Simulation summary

## Al5Ru6Ti (I4/mmm), neutral Ru vacancy (next to 8 Al), supercell of 24 atoms
r2SCAN results
average outward displacement of the defect's nearest neighbors: -0.004 Å
largest atomic shift in the host crystal: 0.024 Å

## Ag2Ba2SeTeF2 (P4mm), neutral Se vacancy, supercell of 32 atoms
r2SCAN results
average outward displacement of the defect's nearest neighbors: -0.295 Å
largest atomic shift in the host crystal: 0.300 Å

## K3B6O10Cl (R3m), neutral B vacancy (4-fold site), supercell of 60 atoms
r2SCAN results
average outward displacement of the defect's nearest neighbors: 0.231 Å
largest atomic shift in the host crystal: 0.480 Å

## NiBa2Ge (R3m), neutral Ba vacancy (site 2 of 2), supercell of 28 atoms
r2SCAN results
average outward displacement of the defect's nearest neighbors: 0.002 Å
largest atomic shift in the host crystal: 0.105 Å

## BaPd5Au7 (C2), neutral Au vacancy (next to 8 Au, 1 Ba and 5 Pd), 26-atom cell
r2SCAN results
average outward displacement of the defect's nearest neighbors: -0.040 Å
largest atomic shift in the host crystal: 0.247 Å

## Ga2AgSc2 (P4/mbm), neutral Sc vacancy, supercell of 30 atoms
r2SCAN results
average outward displacement of the defect's nearest neighbors: -0.012 Å
largest atomic shift in the host crystal: 0.169 Å

## AlNb3C2N2 (P3m1), neutral N vacancy (next to 1 Al and 3 Nb), supercell of 32 atoms
r2SCAN results
average outward displacement of the defect's nearest neighbors: 0.018 Å
largest atomic shift in the host crystal: 0.128 Å

## AuAg2In (P-3m1), neutral In-on-Au antisite, 36-atom cell
r2SCAN results
average outward displacement of the defect's nearest neighbors: 0.023 Å
largest atomic shift in the host crystal: 0.027 Å

## Mn2FeS4 (Cm), neutral S vacancy (site 2 of 3), supercell of 28 atoms
PBEsol results
average outward displacement of the defect's nearest neighbors: 0.194 Å
largest atomic shift in the host crystal: 0.367 Å

## ZrHfCN (P4mm), neutral N antisite on the C site (next to 4 Hf and 2 Zr), supercell of 48 atoms
r2SCAN results
average outward displacement of the defect's nearest neighbors: 0.016 Å
largest atomic shift in the host crystal: 0.035 Å

## CuMnSnSe4 (Imma), neutral Sn-on-Mn antisite, 28-atom cell
PBEsol results
average outward displacement of the defect's nearest neighbors: 0.217 Å
largest atomic shift in the host crystal: 0.307 Å

## Co5Ge (Cmmm), neutral Co vacancy (site 3 of 3), supercell of 36 atoms
r2SCAN results
average outward displacement of the defect's nearest neighbors: -0.025 Å
largest atomic shift in the host crystal: 0.103 Å

## MoTa2N3 (Pmc2_1), neutral N vacancy (next to 2 Mo and 3 Ta), supercell of 24 atoms
r2SCAN results
average outward displacement of the defect's nearest neighbors: -0.058 Å
largest atomic shift in the host crystal: 0.199 Å

## Ga6N4PAs (P3m1), neutral Ga vacancy (site 1 of 6), supercell of 36 atoms
r2SCAN results
average outward displacement of the defect's nearest neighbors: 0.378 Å
largest atomic shift in the host crystal: 0.460 Å

## InAg5Ca (I-4m2), neutral Ca vacancy, supercell of 28 atoms
r2SCAN results
average outward displacement of the defect's nearest neighbors: -0.061 Å
largest atomic shift in the host crystal: 0.194 Å

## CuPt3Sc2Si4 (P-4m2), neutral Pt antisite on the Sc site, supercell of 40 atoms
r2SCAN results
average outward displacement of the defect's nearest neighbors: -0.043 Å
largest atomic shift in the host crystal: 0.229 Å